{"compound": "beta-AuTi3", "space_group": "Pm-3n", "method": "LAK", "conventional cell volume (Z = 2) [Å³]": 136.1}
{"compound": "BiAlH6", "space_group": "Fm-3m", "method": "LDA", "conventional cell volume (Z = 4) [Å³]": 443.4}